Simulation summary

- TaGaBaRaO<sub>6</sub> (space group F-43m): r²SCAN volume 13.4 Å³/atom
- Si<sub>3</sub>H<sub>4</sub> (space group I-42d): r²SCAN volume 15.5 Å³/atom
- copper iron nitride (CuFe<sub>5</sub>N<sub>4</sub>) (space group Pmm2): r²SCAN volume 11.1 Å³/atom
- barium zirconium palladium antimonide (BaZrPd<sub>2</sub>Sb<sub>2</sub>) (space group P-3m1): r²SCAN+rVV10 volume 24.6 Å³/atom
- zinc bismuth bromide (ZnBiBr) (space group Cmcm): optPBE-vdW volume 33.5 Å³/atom
- AgZnAl intermetallic (space group Imm2): r²SCAN volume 15.8 Å³/atom
- RbCaClBr2 (space group Cmcm): PET-MAD-S 1.6 (machine-learned potential) volume 32.5 Å³/atom
- AgCu2SbS4 (space group I-4): r²SCAN+rVV10 volume 20.5 Å³/atom
- Pb<sub>3</sub>MgS<sub>2</sub>SeTe (space group I4mm): TPSS volume 28.2 Å³/atom
- Zr<sub>2</sub>CuGa<sub>3</sub> intermetallic (space group R-3m): PET-OMat-S (machine-learned potential) volume 16.8 Å³/atom
- InRaO<sub>6</sub>I (space group P312): GGA-PBEsol volume 16.7 Å³/atom
- Ni<sub>4</sub>AgGa intermetallic (space group Cmmm): r²SCAN+rVV10 volume 11.9 Å³/atom
- In<sub>2</sub>SiTe<sub>6</sub> (space group C2/c): r²SCAN+rVV10 volume 37.4 Å³/atom
- AlSb3 (space group P3m1): r²SCAN+rVV10 volume 30.4 Å³/atom
- sodium zinc tin oxide (Na<sub>2</sub>ZnSnO<sub>4</sub>) (space group I-4): r²SCAN+rVV10 volume 13.7 Å³/atom
- RhAg<sub>3</sub>Cu<sub>4</sub> intermetallic (space group P2/m): PET-OMAD-S (machine-learned potential) volume 13.7 Å³/atom